Simulation summary

Mg1 Se8 Zn7 in C2, monoclinic was studied in G₀W₀@r2SCAN, before the exciton, where its theoretical QP gap Eg (G₀W₀, no e–h interaction) equals 2.90 eV. C18H10O3NSF5 in P21 was studied in G₀W₀@r2SCAN, before the exciton, where its theoretical QP gap Eg (G₀W₀, no e–h interaction) equals 5.78 eV.